First-principles data

compound & space group & theory & result \\
\hline
Sr2SiF8 & C2/m, No. 12 & r2SCANh & volume of the unit cell 308.9 Å³; number of atoms in the cell 22 \\
KDP-type NH6AsO4 & - & optB88-vdW & conventional cell volume (48 atoms) 450.7 Å³ \\
Sc4AsN3 & Pm-3m & r2SCAN-L & conventional cell volume (Z = 1) 110.4 Å³ \\
Fe2As & P4/nmm & SevenNet-l3i5 (machine-learned potential) & volume of the conventional unit cell 76.87 Å³; number of atoms in the cell 6 \\
Lu5C & R-3m, No. 166 & r2SCAN & volume of the conventional unit cell (hexagonal axes, 18 atoms) 450.1 Å³; volume per atom 25.00 Å³ \\
SnCdSeTe & P4mm, No. 99 & HSE06 & volume of the unit cell (4 atoms) 113.1 Å³; volume per atom 28.28 Å³ \\
rock-salt GeSe & - & LDA & volume of the unit cell 167.1 Å³; number of atoms in the cell 8; volume per atom 20.89 Å³ \\
Rb2HgBi & Cmcm & r2SCAN & unit cell volume (Z = 4) 674.5 Å³ \\
Hg2SeTe & P-4m2, No. 115 & r2SCAN & unit-cell volume 130.4 Å³; number of formula units Z 1; volume per atom 32.59 Å³ \\
BaCu2SnSe4 & Ama2, No. 40 & PBE & unit cell volume (Z = 4) 874.6 Å³ \\
Ni3Ir & Immm, No. 71 & MACE-MPA-0 (machine-learned potential) & unit cell volume 96.41 Å³; number of atoms in the cell 8 \\
SrBr2 & Pnma & r2SCAN+rVV10 & unit cell volume (12 atoms) 359.3 Å³; volume per atom 29.94 Å³ \\
Hf5NbAu2 & P-4m2 & r2SCAN+rVV10 & unit cell volume (8 atoms) 155.5 Å³ \\
Rb3In10Sb7 & Cc, No. 9 & r2SCAN+rVV10 & conventional cell volume (Z = 4) 2790 Å³ \\
Ga(NH3)2Cl3 & C2/m, No. 12 & r2SCAN+rVV10 & unit cell volume 294.5 Å³; number of atoms in the cell 24 \\
PdRuSi2 & P4mm, No. 99 & MACE-MPA-0 (machine-learned potential) & cell volume V (4 atoms) 54.75 Å³ \\